DFT results

formula	space group	method	remark	result
RuFe2Pd	P4/mmm	r2SCAN	doubtful	unit-cell volume 54.59 Å³; number of formula units Z 1
alpha-O3Sb2	-	HSE06+D3	-	volume of the unit cell (80 atoms) 1322 Å³
AlCdNpO6	P-31c	r2SCAN	-	unit cell volume 223.4 Å³; number of atoms in the cell 18; volume per atom 12.41 Å³
Ca3PbGa4O10	P1	r2SCAN	-	volume of the conventional unit cell (Z = 1) 224.5 Å³
Hg4S2SeTe	I-42m	r2SCAN	-	cell volume 468.0 Å³; number of formula units Z 2; volume per atom 29.25 Å³
CrLaO6Re	P-31c	r2SCAN+U	-	unit cell volume 237.8 Å³; number of atoms in the cell 18
Ag5BiTe4	Pmmn	r2SCAN+rVV10	-	unit cell volume 518.0 Å³; number of formula units Z 2
Al2O3	R3m	PET-OMAD-S (machine-learned potential)	-	unit cell volume (hexagonal axes, 15 atoms) 136.9 Å³
CMo	P6_3/mmc	PET-MAD-S 1.6 (machine-learned potential)	-	volume of the unit cell 48.00 Å³; number of formula units Z 2
MgO2	Pa-3	PBEsol	-	cell volume V (12 atoms) 113.1 Å³
O6PbSnSr2	P4/mmm	r2SCAN	-	cell volume V 142.5 Å³; number of atoms in the cell 10; volume per atom 14.25 Å³
C4Na	Immm	r2SCAN+rVV10	-	volume of the conventional unit cell (20 atoms) 308.4 Å³; volume per atom 15.42 Å³
La3Pt4Zn7	C2/m	r2SCAN	-	cell volume V (28 atoms) 536.2 Å³
Mo2STe3	P-3m1	optPBE-vdW	-	conventional cell volume 296.8 Å³; number of formula units Z 2
Mn2O6Te	P4_2/mnm	PBE+U	-	unit cell volume (18 atoms) 206.1 Å³; volume per atom 11.45 Å³
Am4CuPd3	Pmm2	r2SCAN	-	volume of the conventional unit cell 190.1 Å³; number of formula units Z 1; volume per atom 23.76 Å³
SbAsTe2Se	Cm	rVV10	-	conventional cell volume 618.8 Å³; number of atoms in the cell 20; volume per atom 30.94 Å³
Cu3Pd3Sn2	Pmm2	SevenNet-l3i5 (machine-learned potential)	-	volume of the conventional unit cell 125.0 Å³; number of atoms in the cell 8
CsLaTe2	P6_3/mmc	r2SCAN+rVV10	-	unit cell volume 342.0 Å³; number of atoms in the cell 8
GaGe5NiY2	Amm2	r2SCAN	-	conventional cell volume 345.6 Å³; number of formula units Z 2
TaNb4N5	P-6m2	r2SCAN	-	volume of the unit cell (10 atoms) 108.4 Å³
KNa2P	Fm-3m	SCAN	-	conventional cell volume 366.0 Å³; number of formula units Z 4
AlN4Sc3	P2_1/m	PET-OMat-S (machine-learned potential)	-	unit cell volume 172.7 Å³; number of atoms in the cell 16
Au3LaLi2	P4/mmm	r2SCAN	doubtful: the cell isn't fully relaxed	volume of the conventional unit cell (Z = 1) 114.3 Å³